DFT results

palladium copper telluride Pd6Cu5Te (No. 71); DFT-r2SCAN; states at Fermi level with spin-orbit coupling 0.32 per eV per atom
TaMo4 intermetallic (No. 139); DFT-r2SCAN; states at Fermi level with spin-orbit coupling 0.37 per eV per atom
InTe (Pm-3m); r²SCAN+rVV10; states at Fermi level with spin-orbit coupling 0.63 per eV per atom
Ba2Pt6GeB (No. 166); DFT-r2SCAN; states at Fermi level with spin-orbit coupling 0.25 per eV per atom
Ta5W4Ir intermetallic (No. 123); DFT-r2SCAN; states at Fermi level with spin-orbit coupling 0.52 per eV per atom; cohesive energy with spin-orbit coupling 7.65 eV/atom
TiHg intermetallic (No. 123); DFT-r2SCAN; states at Fermi level with spin-orbit coupling 0.71 per eV per atom
Fe3NiPt2 intermetallic (No. 12); DFT-r2SCAN; states at Fermi level with spin-orbit coupling 0.55 per eV per atom; cohesive energy with spin-orbit coupling 4.97 eV/atom
Pd6Pt2Al (P42/mnm); DFT-r2SCAN; states at Fermi level with spin-orbit coupling 1.14 per eV per atom
Bi-2234 (Sr2Ca3Bi2Cu4O12); r²SCAN+rVV10; states at Fermi level with spin-orbit coupling 0.11 per eV per atom
BaSbP (No. 11); r²SCAN+rVV10; states at Fermi level with spin-orbit coupling 0.30 per eV per atom
UHO (No. 216); DFT-r2SCAN; states at Fermi level with spin-orbit coupling 0.59 per eV per atom
PdAu6Zn2 intermetallic (No. 12); DFT-r2SCAN; states at Fermi level with spin-orbit coupling 0.26 per eV per atom
Th5Pa3N8 (R-3m); DFT-r2SCAN; states at Fermi level with spin-orbit coupling 0.48 per eV per atom
Pd3PtGa intermetallic (No. 62); DFT-r2SCAN; states at Fermi level with spin-orbit coupling 0.75 per eV per atom
MoPt2Ge2Si (Pmc21); DFT-r2SCAN; states at Fermi level with spin-orbit coupling 0.21 per eV per atom
Y4SnBi3 intermetallic (No. 221); r²SCAN+rVV10; states at Fermi level with spin-orbit coupling 0.30 per eV per atom